First-principles data

crystal & symmetry & functional & result \\
\hline
TiTa₃W₄ & Immm, #71 & r²SCAN & energy above the ground-state hull 66 meV atom⁻¹; E_coh 7.59 eV/atom; DOS(E_F) 0.92 per eV per atom; band-structure Sommerfeld coefficient γ_band 17.28 mJ/(mol K²); theoretical density 16.55 g/cm³; formation energy per atom including spin-orbit coupling -0.030 eV/atom \\
CaPd5Au7 & Imm2 & r²SCAN & energy above the ground-state hull 44 meV atom⁻¹; E_coh 3.83 eV/atom; DOS(E_F) 0.42 per eV per atom; band-structure Sommerfeld coefficient γ_band 12.7 mJ/(mol K²); theoretical density 13.94 g/cm³; formation energy per atom including spin-orbit coupling -0.251 eV/atom \\
LaAg₇Al₅ & Imm2, #44 & r²SCAN & energy above the ground-state hull 0.0 meV atom⁻¹; E_coh 3.45 eV/atom; DOS(E_F) 0.34 per eV per atom; band-structure Sommerfeld coefficient γ_band 10.3 mJ/(mol K²); theoretical density 7.32 g/cm³ \\
CrFeB & Ima2, #46 & r²SCAN & energy above the ground-state hull 114 meV atom⁻¹; E_coh 4.95 eV/atom; DOS(E_F) 0.37 per eV per atom; band-structure Sommerfeld coefficient γ_band 2.61 mJ/(mol K²); theoretical density 7.17 g/cm³ \\